Within r2SCAN+rVV10, the (1 1 1) surface plane of triclinic LiVO₂(OH)₂ [P1] is found to have an E_surf of 0.45 J/m².